DFT results

Q: What does DFT (r2SCAN) give for AgPdSrSi2 [#119]?
A: The Im ε_inter at ħω = 3 eV is 7.2 and the Im ε_inter at ħω = 5 eV is 6.4.